First-principles data

Ti₂CTe₂ (P-3m1) by r2SCAN+rVV10 → reflectivity (450 nm) 43 %, reflectivity (550 nm) 45 %, reflectivity (633 nm) 43 %, reflectivity (650 nm) 41 %